PBEsol run on cesium-I finished: unit cell volume = 217.3 Å³, number of atoms in the cell = 2
r2SCAN run on ZrTa2VSi2 [Cm] finished: unit cell volume = 192.9 Å³, number of formula units Z = 2
r2SCAN run on BaPtSi [No. 198] finished: unit cell volume = 297.6 Å³, number of atoms in the cell = 12
r2SCAN run on GeMo2N4 [No. 119] finished: unit cell volume = 139.9 Å³, number of formula units Z = 2
r2SCAN run on LaPdZn3 [No. 63] finished: unit cell volume (20 atoms) = 389.0 Å³
SG4 run on Li6TaNb4VCo6Al6 [P1] finished: unit cell volume = 313.1 Å³, number of atoms in the cell = 24, volume per atom = 13.05 Å³
LDA run on Hg2SeTe [No. 43] finished: unit cell volume = 989.9 Å³, number of atoms in the cell = 32, volume per atom = 30.93 Å³
PBEsol run on IrCo7Si4 [Pmm2] finished: unit cell volume (12 atoms) = 130.4 Å³, volume per atom = 10.86 Å³
HSE06 run on cation-ordered rock-salt lithium orthoniobate finished: unit cell volume (64 atoms) = 590.7 Å³
HSE06 run on Mg11CdO12 [No. 164] finished: unit cell volume = 230.2 Å³, number of atoms in the cell = 24
PBEsol run on Si7Ge [P-43m] finished: unit cell volume = 162.8 Å³, number of atoms in the cell = 8
PBE run on PuNi3-type GdFe3 [R-3m] finished: unit cell volume (hexagonal axes) = 554.0 Å³, number of atoms in the cell = 36
LDA run on orthorhombic potassium aluminate finished: unit cell volume = 866.7 Å³, number of formula units Z = 16, volume per atom = 13.54 Å³
PET-MAD-S 1.6 (machine-learned potential) run on In2AlPAs2 [Cm] finished: unit cell volume (Z = 2) = 306.4 Å³, volume per atom = 25.53 Å³
PET-OMat-S (machine-learned potential) run on Cs2SnBr3Cl3 [No. 42] finished: unit cell volume = 1344 Å³, number of formula units Z = 4, volume per atom = 37.35 Å³
PBEsol run on LiAgPb2Br6 [No. 146] finished: unit cell volume (hexagonal axes, Z = 3) = 890.6 Å³